When Be2NiO3 [Cmc2_1] is calculated with DFT (r2SCAN), the cell volume is 194.2 Å³, the number of atoms in the cell is 24 and the volume per atom is 8.090 Å³.
When cubic Laves phase Al2Ca is calculated with DFT (r2SCAN), the cell volume (24 atoms) is 508.2 Å³.